Crystal	Symmetry	System	Functional	Remark	Effective mass of electrons [mₑ]
K2PbC2O6	R-3m	-	r²SCAN	-	0.65
AlAsGeSe	P3m1	-	rVV10	-	0.11
AgCuBeGeS4	I-4	-	r2SCAN+SOC	doubtful	0.25
Mg2ZnO3	I4/mmm	-1% biaxial strain in the (100) plane	LDA	-	0.30
AuSr2P	R3m	lattice fixed to that of Ba2AuP	WC	-	0.47
Ba5TeSe4	Immm	-	r2SCAN+rVV10	-	0.43
β-NaN3	-	-	HSEsol	-	1.35
MgMnSe2	P4/mmm	-	r²SCAN	-	0.38
ZnCd5S2Te4	Cm	(001)-plane biaxial strain: +3%, cell clamped out of plane	r²SCAN	-	0.10
paraelectric Al2BaO4	-	(0001)-plane biaxial strain: +2.4%, cell clamped out of plane	optPBE-vdW	-	0.44
Ba2SH2	I4/mmm	-	TASK	-	0.62
CuAg2AsO4	P1	-	r²SCAN	doubtful: the gap is so narrow that the bands may be inverted	1.15
RbOsCl2F6	Pmmn	-	r2SCAN+rVV10	-	5.50
CdLiBO3	P-1	-	r²SCAN	-	0.49
ThK2Ge2O6	C2/m	-	r²SCAN	-	1.30
ZrCu2Se3	C2/m	-	PBEsol	doubtful: the gap is so narrow that the bands may be inverted	0.89
Ir2Sr3H12	P-3m1	-	r²SCAN	-	0.90
SrNb2O6	P21/c	-	r²SCAN	-	2.10
Ca3BaSe4	P4/mmm	-	r2SCAN+rVV10	-	0.43
MnMg30SrO32	P4/mmm	-	r2SCAN+U	-	0.37
C14H17NO5	P2_1	-	r2SCAN+rVV10	-	22.00
CoK3Rb3F8	R-3m	-	r2SCAN+U	-	0.64
ZnAg2SiO4	Pc	-	r²SCAN	-	0.36
PuNiBa2O6	Fm-3m	-	r2SCAN+U	-	12.00
Mn2IBrCl2	R3m	-	r2SCAN+U+rVV10	-	1.80
PdAcErSe3	P2_1/m	-	r2SCAN+rVV10	-	0.44
Au2FeCuO6	C2/c	-	r2SCAN+U	-	3.90
MnBa2O4	I4/mmm	-	r2SCAN+U	-	0.43
C2H6OS	P21/c	-	r2SCAN+rVV10	-	0.95
Mn3Mg2O8	Pmn2_1	-	r2SCAN+U	-	2.10
LuAgRb2F6	Fm-3m	-	SCAN+rVV10	-	0.50
YbBr3	C2/m	-	r2SCAN+rVV10	-	10.00